Computed values

| compound | symmetry | functional | result |
|---|---|---|---|
| PbSrZr₂O₆ | No. 225 | SevenNet-0 (machine-learned potential) | volume of the unit cell (Z = 4) 594.0 Å³ |
| Pd₅Se₄ | No. 14 | r2SCAN | volume of the unit cell 339.2 Å³; number of formula units Z 2 |
| Al2Ga2GeAs2Se | C2 | r2SCAN | volume of the unit cell (Z = 2) 372.9 Å³ |
| TaNb₂AsO₁₀ | No. 6 | r2SCAN | volume of the unit cell (Z = 1) 186.1 Å³ |
| LiNb3N4 | Pnnm | r2SCAN | volume of the unit cell (Z = 2) 162.6 Å³ |
| SrCuBr₄ | No. 140 | HSEsol | volume of the unit cell (24 atoms) 687.0 Å³; volume per atom 28.63 Å³ |
| CaYAlSi₂ | No. 62 | r2SCAN | volume of the unit cell 416.0 Å³; number of atoms in the cell 20 |
| AgTi2S4 | P3m1 | vdW-DF-cx | volume of the unit cell 124.5 Å³; number of atoms in the cell 7 |
| CuAlSeS | No. 6 | PBEsol | volume of the unit cell (Z = 2) 188.4 Å³ |
| Li2BaSiTe4 | I-42m | PBE | volume of the unit cell 513.3 Å³; number of atoms in the cell 16 |
| SrVO3F | P21/m | r2SCAN | volume of the unit cell 181.3 Å³; number of atoms in the cell 12 |
| InBi | P4/nmm | r²SCAN+rVV10 | volume of the unit cell (Z = 2) 122.0 Å³ |